Simulation summary

Within r2SCAN, amorphous aluminum strontium silicon oxide (Al₀.₅₁Sr₀.₂₉Si₀.₂O₁.₄₅₅) (remark: a learned potential made the glass) is found to have a calculated gap with tail states of 3.931 eV. Within HSE06, amorphous silicon aluminum yttrium oxide (Si₀.₄₁Al₀.₃₁Y₀.₂₈O₁.₇₀₅) (remark: a learned potential made the glass) is found to have a calculated gap with tail states of 5.728 eV. amorphous aluminum tantalum silicon oxide (Al₀.₄₅Ta₀.₃₇Si₀.₁₈O₁.₉₆) was studied in HSE06 (remark: a learned potential made the glass), where its calculated gap with tail states equals 5.002 eV. Within HSE06, amorphous Si69Y31 oxide (remark: a learned potential made the glass) is found to have a calculated gap with tail states of 5.771 eV.